Calculated properties

Task: estimate the GFN1-xTB (tight binding) result for WNbZrSnS8 [P-1].
Answer: unit cell volume 234.5 Å³ and number of atoms in the cell 12

Task: estimate the DFT (r2SCAN) result for tetragonal Ti₂Os [No. 139].
Answer: unit cell volume 91.98 Å³ and number of formula units Z 2

Q: What does DFT (r2SCAN) give for antiperovskite Nd3PbN [Pm-3m]?
A: The unit cell volume (5 atoms) is 126.6 Å³.

Task: estimate the DFT (PBEsol) result for trigonal InAl₂As₃ [No. 156].
Answer: unit cell volume 294.7 Å³ and number of formula units Z 2

Task: estimate the r2SCAN+rVV10 result for (NH4)2ReI6 [P4/mnc].
Answer: unit cell volume (Z = 2) 707.5 Å³

Task: estimate the DFT (r2SCAN) result for hexagonal Ta₂Cr₃Ge [No. 194].
Answer: unit cell volume (12 atoms) 166.7 Å³

Task: estimate the DFT (LDA) result for bcc Au.
Answer: unit cell volume 33.11 Å³ and number of atoms in the cell 2

Q: What does DFT (PBEsol) give for AgSnSb [F-43m]?
A: The unit cell volume is 305.5 Å³, the number of formula units Z is 4 and the volume per atom is 25.45 Å³.

Task: estimate the DFT (r2SCAN) result for cubic BaSrCaSeO₆ [No. 216].
Answer: unit cell volume (Z = 4) 533.6 Å³ and volume per atom 13.34 Å³

Q: What does r2SCAN+rVV10 give for CoAuSb6 [C2/m]?
A: The unit cell volume is 824.6 Å³ and the number of atoms in the cell is 32.

Task: estimate the DFT (r2SCAN) result for trigonal KRhBeH₆ [No. 149].
Answer: unit cell volume 93.87 Å³ and number of atoms in the cell 9

Task: estimate the DFT (r2SCAN) result for monoclinic Ba(BF₄)₂ [No. 12].
Answer: unit cell volume (Z = 2) 277.6 Å³

Q: What does DFT (PBEsol) give for Ag2ZnSiSe3S [P1]?
A: The unit cell volume (8 atoms) is 179.2 Å³.

Task: estimate the r2SCAN+SOC result for orthorhombic Ba₂SnS₄ [No. 40].
Answer: unit cell volume (Z = 4) 859.9 Å³ and volume per atom 30.71 Å³

Task: estimate the hybrid DFT (HSE06) result for MgZn3Te4 [P-4m2].
Answer: unit cell volume 241.3 Å³ and number of formula units Z 1

Q: What does DFT (r2SCAN) give for monoclinic Y₂ZrO₅ [No. 15]?
A: The unit cell volume (32 atoms) is 456.3 Å³.